First-principles data

* monoclinic Tl3Ca2UTe6 (#12): r2SCAN+rVV10 average Bader volume per Tl atom 32.0 Å³, average Bader volume per Ca atom 14.9 Å³, average Bader volume per U atom 22.1 Å³, average Bader volume per Te atom 44.5 Å³
* zinc blende gallium bismuthide (#216): hybrid DFT (HSE06) calculated bandgap 0.0 eV
* Hf2ZrFe4Si4 (Immm): DFT (r2SCAN) maximum spin moment within an atomic sphere 2.19 μB, average spin splitting within 1 eV below the valence band maximum 0.074 eV, average spin splitting in the lowest 1 eV of unoccupied states 0.085 eV, maximum spin polarisation of the current 29 %
* hexagonal TaTiGe (#189): hybrid DFT (HSE06) calculated bandgap 0.0 eV
* Ba2Co4Ge3As (Amm2): DFT (r2SCAN) magnetic moment per atom 0.0 μ_B/atom
* wurtzite-stannite Cu2CdSiSe4, (010) slab, terminated by 2 Se over 2 Cu: DFT (r2SCAN) calculated energy gap at the surface 0.80 eV
* Ca8SnGe2 (C2/m): DFT (r2SCAN) Ca-3d N(EF) per eV per Ca atom 0.41, Sn-5s N(EF) per eV per Sn atom 0.019, Sn-5p N(EF) per eV per Sn atom 0.19, Ge-4s N(EF) per eV per Ge atom 0.013, Ge-4p N(EF) per eV per Ge atom 0.11
* tetragonal MgVPt14 (#123): DFT (r2SCAN) magnetic moment per atom 0.0 μ_B/atom
* rhombohedral La3Pt8Bi (#160): DFT (r2SCAN) absorption cross section per particle volume (C_abs/V) for a small sphere immersed in water, 400 to 700 nm 11 μm²/μm³, absorption cross section per particle volume (C_abs/V) for a small sphere immersed in water, 700 to 1350 nm 5.2 μm²/μm³
* rhombohedral BaTiO3 (11-20)/cubic SrTiO3 (100) heterointerface, coincidence cell 2: r2SCAN+rVV10 with HSE06 band edges VBO (BaTiO3 − SrTiO3) -0.454 eV, CBO (BaTiO3 − SrTiO3) -0.123 eV [experiment: the interface of SrTiO3 with BaTiO3: valence band offset 0 eV (in size)]
* monoclinic Sr2Ti6O13 (#12): r2SCAN+U magnetic moment per atom 0.0 μ_B/atom
* Eu2Ru2O7 (Fd-3m): DFT (r2SCAN) (remark: the magnetic order is undecided) magnetic moment per atom 1.1 μ_B/atom